When a-Ni44Ta31B18P7 is calculated with r²SCAN (remark: a learned potential made the glass), the electronic density of states at the Fermi energy is 0.59 per eV per atom and the γ_band is 1.7 ×10⁻⁴ k_B/K per atom.
When tetragonal YbTaRu2 (P4/mmm) is calculated with r²SCAN, the E_above_hull is 0.0 meV/atom, the E_coh per atom is 6.05 eV/atom, the DOS at E_F is 1.10 per eV per atom, the unenhanced Sommerfeld coefficient γ is 10.40 mJ/(mol K²), the density is 13.42 g cm⁻³ and the formation energy E_f calculated with spin–orbit coupling (SOC) is -0.440 eV/atom.
When Zr2RhAs (P21/m) is calculated with r²SCAN, the E_above_hull is 65 meV/atom, the E_coh per atom is 5.96 eV/atom, the DOS at E_F is 0.71 per eV per atom, the unenhanced Sommerfeld coefficient γ is 6.68 mJ/(mol K²) and the density is 7.93 g cm⁻³.
We ran PBEsol+DMFT on Nb2N (I41/amd) and found that its Sommerfeld coefficient γ is 3.891 mJ/(mol K²).
When tetragonal SrRhAl5 (P4/mmm) is calculated with r²SCAN, the E_above_hull is 172 meV/atom, the E_coh per atom is 3.99 eV/atom, the DOS at E_F is 0.29 per eV per atom, the unenhanced Sommerfeld coefficient γ is 4.76 mJ/(mol K²) and the density is 4.00 g cm⁻³.
When amorphous Sn80Ge20 oxide is calculated with r2SCAN+rVV10 (remark: a learned potential made the glass), the vibrational entropy (300 K) is 2.31 k_B per atom and the zero-point vibrational energy (ZPVE) is 71.2 meV/atom.
We ran r²SCAN on rhombohedral Mn3CrSe6 (R-3) and found that its E_above_hull is 42 meV/atom, its E_coh per atom is 3.60 eV/atom, its DOS at E_F is 0.36 per eV per atom, its unenhanced Sommerfeld coefficient γ is 8.5 mJ/(mol K²) and its density is 5.44 g cm⁻³.
When monoclinic Ni3IrSb8 (P2/m) is calculated with r²SCAN, the E_above_hull is 29 meV/atom, the E_coh per atom is 3.70 eV/atom, the DOS at E_F is 0.35 per eV per atom, the unenhanced Sommerfeld coefficient γ is 9.8 mJ/(mol K²), the density is 8.61 g cm⁻³ and the formation energy E_f calculated with spin–orbit coupling (SOC) is -0.241 eV/atom.
We ran r²SCAN on orthorhombic ordered Ba0.5Ca0.5Pd5 (Pmmm) and found that its E_above_hull is 8 meV/atom, its E_coh per atom is 4.12 eV/atom, its DOS at E_F is 0.90 per eV per atom, its unenhanced Sommerfeld coefficient γ is 12.72 mJ/(mol K²) and its density is 9.23 g cm⁻³.
When trigonal BaMnAsO6 (P312) is calculated with r2SCAN+U, the constant-volume heat capacity (Cv, 50 K) is 31.5 J/(mol K), the constant-volume heat capacity (Cv, 100 K) is 70.2 J/(mol K), the constant-volume heat capacity (Cv, 200 K) is 132.3 J/(mol K), the constant-volume heat capacity (Cv, 298 K) is 169.2 J/(mol K), the constant-volume heat capacity (Cv, 600 K) is 207.0 J/(mol K) and the constant-volume heat capacity (Cv, 1000 K) is 217.8 J/(mol K).
We ran r²SCAN on tetragonal Y2Ni3RuGa4 (P-4m2) and found that its E_above_hull is 9 meV/atom, its E_coh per atom is 4.57 eV/atom, its DOS at E_F is 0.49 per eV per atom, its unenhanced Sommerfeld coefficient γ is 11.6 mJ/(mol K²) and its density is 7.43 g cm⁻³.
Experiment gives TiC (B1 (NaCl type), Fm-3m) a Sommerfeld coefficient of 0.51 mJ/(mol K²). When orthorhombic TiC (Cmmm) is calculated with PBEsol+DMFT, the Sommerfeld coefficient γ is 1.496 mJ/(mol K²).
When Zr2MnZn (P4/mmm) (at 7.5 GPa) is calculated with PBEsol+DMFT, the Sommerfeld coefficient γ is 8.736 mJ/(mol K²).
We ran r²SCAN on tetragonal MnCoRh4Ga2 (P4/mmm) and found that its E_above_hull is 10 meV/atom, its E_coh per atom is 4.97 eV/atom, its DOS at E_F is 0.26 per eV per atom, its unenhanced Sommerfeld coefficient γ is 4.96 mJ/(mol K²) and its density is 10.28 g cm⁻³.
We ran r²SCAN on orthorhombic Ca5LaAu6 (Cmmm) and found that its E_above_hull is 34 meV/atom, its E_coh per atom is 3.74 eV/atom, its DOS at E_F is 0.65 per eV per atom, its unenhanced Sommerfeld coefficient γ is 18.2 mJ/(mol K²), its density is 8.75 g cm⁻³ and its formation energy E_f calculated with spin–orbit coupling (SOC) is -0.838 eV/atom.
When cubic ordered V3Ge0.5Sn0.5 (Pm-3) is calculated with PBEsol+DMFT, the Sommerfeld coefficient γ is 23.420 mJ/(mol K²).